First-principles data

LaZr2Pt2 (I4/mmm) / r2SCAN / conventional cell volume: 235.6 Å³ / number of formula units Z: 2 / volume per atom: 23.56 Å³
CaPtMnSi2 (I-4m2) / MACE-MPA-0 (machine-learned potential) / unit cell volume: 170.2 Å³ / number of atoms in the cell: 10 / volume per atom: 17.02 Å³
CdZnSeTe (P3m1) / Stillinger-Weber (force field) / unit cell volume: 112.3 Å³ / number of formula units Z: 1
BiCdO2Cl (P2_1/m) / r2SCAN+U / cell volume (Z = 2): 190.1 Å³
Ca2Au4Zn3Ge (P-4m2) / r2SCAN / unit-cell volume (10 atoms): 201.7 Å³ / volume per atom: 20.17 Å³
ReTe2 (rhenium ditelluride) (P6_3/mmc) / LDA / unit cell volume: 145.8 Å³ / number of atoms in the cell: 6
ZnS (Pbam) / r2SCAN / unit cell volume: 319.8 Å³ / number of formula units Z: 8
Mn2SiB (Pmn2_1) / PBEsol / unit cell volume (Z = 2): 80.12 Å³ / volume per atom: 10.02 Å³
Ag4HClBr2 (P2/m) / HSE06 / unit cell volume: 161.3 Å³ / number of atoms in the cell: 8
ZrTi2NiSi4 (Pm) / PBE / volume of the conventional unit cell (8 atoms): 119.8 Å³
AlPb2BiO6 (Fm-3m) / PBE / unit cell volume (Z = 4): 530.0 Å³
GaAlN2 (R3m) / PET-OMAD-S+D3(BJ) (machine-learned potential) / cell volume V (hexagonal axes, 12 atoms): 128.9 Å³ / volume per atom: 10.75 Å³